Calculated properties

We ran r2SCAN shifted to the HSE06 gap on ordered K1.5Na0.5MgSn (Pm) and found that its n(0) is 3.59, its high-frequency dielectric constant is 12.9, its refractive index at a wavelength of 589 nm is 3.13, its long-wavelength refractive-index anisotropy is 0.748, its birefringence value (Δn) at λ = 589 nm is 0.659 and its photon energy hν at the 1 per micron onset of direct absorption is 0.66 eV.
We ran PET-OMAD-S (machine-learned potential) on TiCu4 (Pnma) and found that its average volume per atom is 12.2 Å³ per atom.
When molybdenyl nitrate (P2_1/c) is calculated with r2SCAN+rVV10, the shear elastic modulus is 6.0 GPa, the tensile modulus is 15.2 GPa, the Poisson's ratio ν is 0.28, the crystal density is 2.89 g cm⁻³, the bulk modulus (K) is 10.4 GPa and the universal anisotropy is 2.5.
We ran r2SCAN+D3(BJ)-ATM on BaAu2O4 (I4_1/a) and found that its lowest Γ-point phonon frequency excluding acoustic modes (imaginary reported as negative) is 89.04 1/cm, its average ε∞ is 5.843 and its mean long-wavelength refractive index is 2.417.
We ran vdW-DF3-opt1 on Mg5Li (P-62m) and found that its DOS within ~0.2 eV of EF is 0.346 states/eV per atom.
We ran r2SCAN on TlPaNpO6 (Imma) and found that its E_form is -2.93 eV/atom.
When Sc3CoCd (P6_3/mmc) is calculated with mBEEF (remark: doubtful: it includes the strain energy of another functional's geometry), the E_form is -0.22 eV/atom.
We ran r2SCAN+rVV10 on the 155Gd Mössbauer effect in CaGd2Po4 (P2/m) and found that its site-averaged isomer shift δIS (rel. to SmPd3 source) is 0.54 mm/s.
We ran r2SCAN+rVV10 and r2SCAN on Ge3F8 (P21/c) and found that its hole Fröhlich coupling constant is 9.37 and its effective LO phonon energy ħω_LO is 44 meV.
When body-centered cubic Na(110)/tetragonal Ti3Ge(110) is calculated with r2SCAN+rVV10, the work of separation is 0.988 J/m2, the shortest interatomic distance across the interface is 2.97 Å and the contact potential difference V_CPD is -0.822 eV.
When Na8TiAs4 (Fd-3m) is calculated with r2SCAN, the EFG tensor eigenvalue Vzz for Ti is 0.00 ×10²¹ V/m², the EFG tensor eigenvalue Vzz for As is -3.61 ×10²¹ V/m², the quadrupole asymmetry parameter for arsenic is 0.00, the magnitude of e²qQ/h at the As site is 27.1 MHz and the position of the highest-frequency peak in the arsenic NQR spectrum is 13.6 MHz.
When Bi4RhGe5O18 (P1) is calculated with r2SCAN, the crystal density is 6.42 g cm⁻³, the energy above the convex hull of competing phases is 97 meV/atom and the crystal binding energy relative to isolated atoms is 4.52 eV/atom.
We ran r2SCAN on Ca2Mg6Zn3 (P-62m) and found that its worst-axis resistivity scaling figure of merit ρ0 × λ is 16.7 ×10⁻¹⁶ Ω m².
We ran HSE06 on TiRuAl5 (P4/mmm) (-3% biaxial strain in (001), no Poisson relaxation) and found that its DOS within ~0.2 eV of EF is 0.245 states/eV per atom.
When antisite indium on the tantalum sublattice in InTa(PO4)2(SO4) (Cc) (at the defect's most favorable μ limit) is calculated with r2SCAN with HSE06 band edges (remark: further charges may be stable), the defect formation energy at the valence band maximum (q = -1) is 3.48 eV and the defect formation energy at the valence band maximum (q = -2) is 5.77 eV.
We ran r2SCAN on CsRb2BO3 (Pmmn) and found that its r2SCAN band gap before spin-orbit correction is 3.06 eV.